Q: What does r2SCAN+rVV10 give for I1 Ni2 Th2 [P63/mmc]?
A: The unit cell volume is 251.7 Å³ and the number of formula units Z is 2.